First-principles data

| formula | theory | remark | electron barrier height [eV] | hole barrier height [eV] |
|---|---|---|---|---|
| silicon(001)–ZrVSi interface | r2SCAN with HSE06 band edges | this method failed its lab check | -0.12 | 1.24 |